According to DFT (r2SCAN), Na2RuH2F8 (space group C2/m) has a dNN(H–F) of 0.96 Å, a dNN(Ru–F) of 1.91 Å and a dNN(Na–F) of 2.35 Å.

According to r2SCAN+rVV10, C16H12Ag2N8 (space group P-1) has a dNN(C–H) of 1.09 Å, a dNN(C–N) of 1.16 Å, a nearest-neighbour spacing d(C–C) of 1.39 Å and a dNN(Ag–N) of 2.21 Å.

According to r2SCAN+rVV10, barium manganese plutonium selenide (Ba2MnPuSe5) (space group Cmc21) has a dNN(Mn–Se) of 2.44 Å, a dNN(Pu–Se) of 2.76 Å and a dNN(Ba–Se) of 3.20 Å.

At the r2SCAN+rVV10 level, Tl2PuI4Br2 (space group C2/m) shows a dNN(Pu–Br) of 2.73 Å, a dNN(Pu–I) of 2.99 Å and a dNN(Tl–Br) of 3.38 Å.

According to DFT (r2SCAN), cesium niobium fluoride (Cs2Nb3F9) (space group C2/m) has a dNN(Nb–F) of 2.05 Å and a dNN(Cs–F) of 2.85 Å.

According to DFT (r2SCAN), Ca3Th2UN6 (space group C2/m) has a dNN(U–N) of 2.32 Å, a dNN(Th–N) of 2.48 Å and a dNN(Ca–N) of 2.56 Å.

According to DFT (r2SCAN), Sc3Ni2IrAl3 intermetallic (space group P-62m) has a dNN(Ni–Al) of 2.54 Å, a dNN(Ir–Al) of 2.55 Å and a dNN(Sc–Ir) of 2.76 Å.

According to DFT (r2SCAN), V2W4Mo3 intermetallic (space group P-3m1) has a dNN(W–Mo) of 2.69 Å and a dNN(V–W) of 2.70 Å.

According to DFT (r2SCAN), rubidium samarium vanadium oxide (Rb3SmV2O8) (space group P-3m1) has a dNN(V–O) of 1.65 Å, a dNN(Sm–O) of 2.32 Å and a dNN(Rb–O) of 2.72 Å.

At the DFT (r2SCAN) level, Ho7Rh3 intermetallic (space group P63mc) shows a dNN(Ho–Rh) of 2.76 Å.

At the DFT (r2SCAN) level, Y4MgRuCu2 intermetallic (space group R-3m) shows a dNN(Y–Ru) of 2.81 Å, a dNN(Y–Cu) of 2.93 Å and a dNN(Y–Mg) of 3.15 Å.

At the DFT (r2SCAN) level, Mn2Au3 (space group C2/m) shows a dNN(Mn–Au) of 2.77 Å.

At the DFT (r2SCAN) level, strontium lanthanum gallium oxide (SrLaGaO4) (space group Cmcm) shows a dNN(Ga–O) of 1.92 Å, a dNN(La–O) of 2.37 Å and a dNN(Sr–O) of 2.44 Å.

According to DFT (r2SCAN), CsCrO3F (space group Cc) has a dNN(Cr–O) of 1.60 Å, a dNN(Cr–F) of 1.76 Å and a dNN(Cs–F) of 3.12 Å.

According to DFT (r2SCAN), Ca5Mg4Ag intermetallic (space group P4/mmm) has a dNN(Ca–Ag) of 3.24 Å and a dNN(Ca–Mg) of 3.41 Å.

At the r2SCAN+U level, Sr3LaCo2Ta2O12 (space group P1) shows a dNN(Co–O) of 1.81 Å, a dNN(Ta–O) of 1.89 Å, a dNN(La–O) of 2.43 Å and a dNN(Sr–O) of 2.48 Å.